DFT results

formula	symmetry	theory	result
Tl3CrNp2Te6	C2/m	r2SCAN+rVV10	nearest-neighbour Cr–Te distance 2.84 Å; nearest-neighbour Np–Te distance 3.13 Å; nearest-neighbour Tl–Te distance 3.39 Å
Au$_{4}$Al	P2$_{1}$3	r2SCAN meta-GGA	imaginary part of the interband dielectric function at 0.5 eV 126; imaginary part of the interband dielectric function at 0.75 eV 71; imaginary part of the interband dielectric function at 1 eV 62; imaginary part of the interband dielectric function at 1.25 eV 46; imaginary part of the interband dielectric function at 1.5 eV 38; imaginary part of the interband dielectric function at 2 eV 22